First-principles data

Task: estimate the vdW-DF-cx result for YLa₃O₄I₄ (I4mm).
Answer: cell volume V 602.9 Å³, number of formula units Z 2 and volume per atom 25.12 Å³

Task: estimate the DFT (PBEsol) result for Al₅Se₈ (F-43m).
Answer: volume of the conventional unit cell 1115 Å³ and number of atoms in the cell 52

Task: estimate the r2SCAN+rVV10 result for Bi₂CdMg₂ (P3m1).
Answer: conventional cell volume (Z = 1) 138.9 Å³

Task: estimate the PET-MAD-S 1.6 (machine-learned potential) result for TiRh2 (Pnma).
Answer: unit cell volume (12 atoms) 171.4 Å³ and volume per atom 14.28 Å³

Task: estimate the SevenNet-0 (machine-learned potential) result for Ni₃Pd₃GeSi₂ (P-6).
Answer: volume of the unit cell (9 atoms) 117.7 Å³

Q: What does DFT (PBEsol) give for PbHf₃ (Cmcm)?
A: The cell volume V is 343.2 Å³ and the number of formula units Z is 4.

Q: What does r2SCAN+rVV10 give for Ca3Y2Te3Se2 (R3m)?
A: The volume of the unit cell (hexagonal axes) is 844.8 Å³, the number of formula units Z is 3 and the volume per atom is 28.16 Å³.

Task: estimate the DFT (PBE) result for VO₂(R).
Answer: volume of the unit cell (Z = 2) 59.85 Å³ and volume per atom 9.974 Å³

Q: What does r2SCAN+SOC give for Ba3Mg3SbAs2H3 (R3)?
A: The volume of the conventional unit cell (hexagonal axes) is 851.8 Å³ and the number of atoms in the cell is 36.

Q: What does DFT (PBEsol) give for NbV₂CrN₄ (C2/m)?
A: The unit-cell volume is 144.1 Å³ and the number of atoms in the cell is 16.

Task: estimate the SevenNet-0 (machine-learned potential) result for KTlSe2 (I4/mcm).
Answer: unit-cell volume (Z = 4) 500.2 Å³

Q: What does MACE-MPA-0 (machine-learned potential) give for Ba2BiNbO6 (Pmm2)?
A: The volume of the unit cell is 182.3 Å³, the number of formula units Z is 1 and the volume per atom is 18.23 Å³.

Q: What does r2SCAN meta-GGA give for Ca48GaGe7O64 (Fm-3m)?
A: The unit cell volume (480 atoms) is 6653 Å³.

Q: What does r2SCAN meta-GGA give for Sn₂Ge₅Si (R3m)?
A: The unit cell volume (hexagonal axes) is 610.8 Å³ and the number of formula units Z is 3.

Task: estimate the DFT (PBEsol) result for TiKO₂ (R-3m).
Answer: unit cell volume (hexagonal axes) 144.2 Å³, number of atoms in the cell 12 and volume per atom 12.02 Å³

Q: What does r2SCAN meta-GGA give for Sn₂RuY₂ (C2/m)?
A: The conventional cell volume is 483.6 Å³, the number of atoms in the cell is 20 and the volume per atom is 24.18 Å³.

Q: What does PET-MAD-S 1.6 (machine-learned potential) give for AgIrHf₄ (P4/mmm)?
A: The unit cell volume is 117.8 Å³, the number of formula units Z is 1 and the volume per atom is 19.64 Å³.

Task: estimate the r2SCAN meta-GGA result for RuAl2 (I4/mmm).
Answer: cell volume (Z = 2) 82.32 Å³

Task: estimate the r2SCAN meta-GGA result for B2 GaCo.
Answer: unit cell volume 23.01 Å³, number of formula units Z 1 and volume per atom 11.50 Å³

Q: What does r2SCAN meta-GGA give for Rb3V5O14 (P31m)?
A: The volume of the unit cell is 362.1 Å³, the number of formula units Z is 1 and the volume per atom is 16.46 Å³.

Task: estimate the DFT (PBE) result for W₃Nb₃C₂N₄ (Cm).
Answer: volume of the unit cell 252.9 Å³ and number of atoms in the cell 24

Q: What does r2SCAN meta-GGA give for Ba3NiTe4 (P-6m2)?
A: The cell volume V (8 atoms) is 371.0 Å³ and the volume per atom is 46.37 Å³.

Task: estimate the AM05 result for NbTaN2 (P-3m1).
Answer: unit cell volume 42.41 Å³, number of atoms in the cell 4 and volume per atom 10.60 Å³

Task: estimate the DFT (PBEsol) result for Sn₃Pt₂Mg (I-42d).
Answer: cell volume (Z = 4) 513.6 Å³

Q: What does EAM (force field) give for AlPtTi (P6₃/mmc)?
A: The volume of the conventional unit cell is 99.11 Å³, the number of formula units Z is 2 and the volume per atom is 16.52 Å³.

Q: What does DFT (PBE) give for rutile MoO₂?
A: The conventional cell volume is 69.66 Å³, the number of atoms in the cell is 6 and the volume per atom is 11.61 Å³.

Q: What does HSE06 hybrid DFT give for CrScO₃ (R-3)?
A: The unit-cell volume (hexagonal axes) is 318.9 Å³ and the number of atoms in the cell is 30.

Task: estimate the r2SCAN meta-GGA result for EuThF6 (P-6m2).
Answer: unit-cell volume 109.8 Å³, number of formula units Z 1 and volume per atom 13.73 Å³

Q: What does DFT (PBEsol) give for Ta8HfVB12 (C2/m)?
A: The volume of the conventional unit cell (44 atoms) is 460.8 Å³.

Task: estimate the PET-MAD-S 1.6 (machine-learned potential) result for B27-TiB.
Answer: unit cell volume (8 atoms) 85.12 Å³ and volume per atom 10.64 Å³

Task: estimate the SG4 result for InScTe₂ (P-3m1).
Answer: cell volume (4 atoms) 116.8 Å³

Q: What does HSE06 hybrid DFT give for SrMgAuSi2 (I-4m2)?
A: The unit-cell volume is 204.8 Å³ and the number of atoms in the cell is 10.